1. zinc-blende gallium monoarsenide: r2SCAN + spin-orbit coupling (remark: The undoped crystal's own electrons and holes change the coefficient by 10 μV/K or more up to 10¹⁸ per cm³ at 900 K, and the second set's often at heavier doping and lower temperature too. Those values hang on the gap, and on giving electrons and holes the same relaxation time. r2SCAN usually makes a gap too narrow. HSE06 gives these bands a gap of 1.26 eV) undoped Seebeck coefficient with scattering by density of states (600 K) -696 μV/K, undoped Seebeck coefficient with scattering by density of states (900 K) -457 μV/K
2. Ag2CdSiO4 (I-4): HSE06 + spin-orbit coupling undoped Seebeck coefficient with scattering by density of states (600 K) -1012 μV/K, undoped Seebeck coefficient with scattering by density of states (900 K) -704 μV/K
3. Ag2SnTeS2 (Imm2): HSE06 + spin-orbit coupling undoped Seebeck coefficient with scattering by density of states (600 K) -782 μV/K, undoped Seebeck coefficient with scattering by density of states (900 K) -521 μV/K
4. Sr2ZnAsP (Cmc21): r2SCAN + spin-orbit coupling undoped Seebeck coefficient with scattering by density of states (600 K) -606 μV/K, undoped Seebeck coefficient with scattering by density of states (900 K) -389 μV/K
5. Ru3Al2Si3 (P-1): r2SCAN + spin-orbit coupling (remark: The undoped crystal's own electrons and holes change the coefficient by 10 μV/K or more up to 10¹⁸ per cm³ at 300 K, up to 10¹⁹ at 600 K and up to 10²⁰ at 900 K, and the second set's often at heavier doping and lower temperature too. Those values hang on the gap, and on giving electrons and holes the same relaxation time. HSE06 gives these bands a gap of 0.60 eV) undoped Seebeck coefficient with scattering by density of states (300 K) 336 μV/K, undoped Seebeck coefficient with scattering by density of states (600 K) 175 μV/K, undoped Seebeck coefficient with scattering by density of states (900 K) 120 μV/K
6. Sr2Ca3P4 (P21/c): HSE06 + spin-orbit coupling undoped Seebeck coefficient with scattering by density of states (900 K) -51 μV/K
7. PtSnTe (Pca21): r2SCAN + spin-orbit coupling (remark: The undoped crystal's own electrons and holes change the coefficient by 10 μV/K or more up to 10¹⁹ per cm³ at 300 K, up to 10²⁰ at 600 K and up to 10²⁰ at 900 K, and the second set's often at heavier doping and lower temperature too. Those values hang on the gap, and on giving electrons and holes the same relaxation time. r2SCAN usually makes a gap too narrow. HSE06 gives these bands a gap of 0.17 eV) undoped Seebeck coefficient with scattering by density of states (300 K) 7 μV/K, undoped Seebeck coefficient with scattering by density of states (600 K) -52 μV/K, undoped Seebeck coefficient with scattering by density of states (900 K) -62 μV/K
8. SrCaZnP2 (Cmc21): r2SCAN + spin-orbit coupling (remark: The undoped crystal's own electrons and holes change the coefficient by 10 μV/K or more up to 10¹⁸ per cm³ at 600 K and up to 10¹⁹ at 900 K, and the second set's often at heavier doping and lower temperature too. Those values hang on the gap, and on giving electrons and holes the same relaxation time. r2SCAN usually makes a gap too narrow. HSE06 gives these bands a gap of 0.99 eV) undoped Seebeck coefficient with scattering by density of states (300 K) 602 μV/K, undoped Seebeck coefficient with scattering by density of states (600 K) 194 μV/K, undoped Seebeck coefficient with scattering by density of states (900 K) 50 μV/K
9. Ba4AsPO (Cmcm): HSE06 + spin-orbit coupling undoped Seebeck coefficient with scattering by density of states (600 K) -713 μV/K, undoped Seebeck coefficient with scattering by density of states (900 K) -584 μV/K
10. hexagonal tungstia (P6/mmm): HSE06 + spin-orbit coupling undoped Seebeck coefficient with scattering by density of states (900 K) -960 μV/K
11. CuPt-ordered GaAlAs2 (R3m): HSE06 + spin-orbit coupling undoped Seebeck coefficient with scattering by density of states (900 K) -881 μV/K
12. Y2ScIn3Te6 (C2/m): r2SCAN + spin-orbit coupling (remark: The undoped crystal's own electrons and holes change the coefficient by 10 μV/K or more up to 10¹⁹ per cm³ at 300 K, up to 10¹⁹ at 600 K and up to 10²⁰ at 900 K, and the second set's often at heavier doping and lower temperature too. Those values, of which some even have their sign reversed, hang on the overlap, and on giving electrons and holes the same relaxation time. r2SCAN can close a real gap. HSE06 gives these bands no gap) undoped Seebeck coefficient with scattering by density of states (300 K) 72 μV/K, undoped Seebeck coefficient with scattering by density of states (600 K) 51 μV/K, undoped Seebeck coefficient with scattering by density of states (900 K) 45 μV/K
13. AuIrSe2 (R-3m): HSE06 + spin-orbit coupling undoped Seebeck coefficient with scattering by density of states (900 K) -619 μV/K
14. SnAs4Te7 (P-3m1): HSE06 + spin-orbit coupling undoped Seebeck coefficient with scattering by density of states (300 K) -248 μV/K, undoped Seebeck coefficient with scattering by density of states (600 K) -126 μV/K, undoped Seebeck coefficient with scattering by density of states (900 K) -77 μV/K
15. InSnSe3 (P-1): r2SCAN + spin-orbit coupling (remark: The undoped crystal's own electrons and holes change the coefficient by 10 μV/K or more up to 10²¹ per cm³ at 300 K, up to 10²¹ at 600 K and up to 10²¹ at 900 K, and the second set's often at heavier doping and lower temperature too. Those values, of which some even have their sign reversed, hang on the overlap, and on giving electrons and holes the same relaxation time. r2SCAN can close a real gap. HSE06 gives these bands no gap) undoped Seebeck coefficient with scattering by density of states (300 K) 7 μV/K, undoped Seebeck coefficient with scattering by density of states (600 K) 9 μV/K, undoped Seebeck coefficient with scattering by density of states (900 K) 4 μV/K
16. Sr3InP3 (Pnma): HSE06 + spin-orbit coupling undoped Seebeck coefficient with scattering by density of states (900 K) -689 μV/K
17. BaPdF4 (I4/mcm): r2SCAN + spin-orbit coupling (remark: The undoped crystal's own electrons and holes change the coefficient by 10 μV/K or more up to 10¹⁸ per cm³ at 900 K, and the second set's often at heavier doping and lower temperature too. Those values hang on the gap, and on giving electrons and holes the same relaxation time. r2SCAN usually makes a gap too narrow. HSE06 gives these bands a gap of 3.75 eV; The holes are so heavy that they may hop rather than move in bands, which the calculation assumes) undoped Seebeck coefficient with scattering by density of states (900 K) -1027 μV/K
18. rock-salt PbSe (Fm-3m): r2SCAN + spin-orbit coupling (remark: The undoped crystal's own electrons and holes change the coefficient by 10 μV/K or more up to 10¹⁸ per cm³ at 300 K, up to 10¹⁹ at 600 K and up to 10²⁰ at 900 K, and the second set's often at heavier doping and lower temperature too. Those values hang on the gap, and on giving electrons and holes the same relaxation time. r2SCAN usually makes a gap too narrow. HSE06 gives these bands a gap of 0.14 eV) undoped Seebeck coefficient with scattering by density of states (300 K) -10 μV/K, undoped Seebeck coefficient with scattering by density of states (600 K) -14 μV/K, undoped Seebeck coefficient with scattering by density of states (900 K) -20 μV/K
19. La2OTe2 (Ibam): HSE06 + spin-orbit coupling undoped Seebeck coefficient with scattering by density of states (300 K) -137 μV/K, undoped Seebeck coefficient with scattering by density of states (600 K) -147 μV/K, undoped Seebeck coefficient with scattering by density of states (900 K) -155 μV/K
20. FeSbSe (P21/c): r2SCAN + spin-orbit coupling (remark: The undoped crystal's own electrons and holes change the coefficient by 10 μV/K or more up to 10¹⁹ per cm³ at 600 K and up to 10²⁰ at 900 K, and the second set's often at heavier doping and lower temperature too. Those values, of which some even have their sign reversed, hang on the gap, and on giving electrons and holes the same relaxation time. r2SCAN usually makes a gap too narrow) undoped Seebeck coefficient with scattering by density of states (600 K) 131 μV/K, undoped Seebeck coefficient with scattering by density of states (900 K) -109 μV/K
21. Dy2CdGe2 (P4/mbm): r2SCAN + spin-orbit coupling (remark: The undoped crystal's own electrons and holes change the coefficient by 10 μV/K or more up to 10²¹ per cm³ at 300 K, up to 10²¹ at 600 K and up to 10²¹ at 900 K, and the second set's often at heavier doping and lower temperature too. Those values hang on the overlap, and on giving electrons and holes the same relaxation time. r2SCAN can close a real gap. In the DFT code and without spin-orbit coupling, HSE06 gives these bands no gap) undoped Seebeck coefficient with scattering by density of states (300 K) 0 μV/K, undoped Seebeck coefficient with scattering by density of states (600 K) 0 μV/K, undoped Seebeck coefficient with scattering by density of states (900 K) 2 μV/K
22. Al2GeSe (I-42d): r2SCAN + spin-orbit coupling undoped Seebeck coefficient with scattering by density of states (900 K) -798 μV/K
23. BaSrMgAsP (Cmc21): HSE06 + spin-orbit coupling undoped Seebeck coefficient with scattering by density of states (900 K) -726 μV/K
24. γ-palladous chloride: r2SCAN + spin-orbit coupling (remark: The undoped crystal's own electrons and holes change the coefficient by 10 μV/K or more up to 10¹⁸ per cm³ at 600 K and up to 10¹⁹ at 900 K, and the second set's often at heavier doping and lower temperature too. Those values, of which some even have their sign reversed, hang on the gap, and on giving electrons and holes the same relaxation time. r2SCAN usually makes a gap too narrow. HSE06 gives these bands a gap of 2.08 eV) undoped Seebeck coefficient with scattering by density of states (600 K) -485 μV/K, undoped Seebeck coefficient with scattering by density of states (900 K) -383 μV/K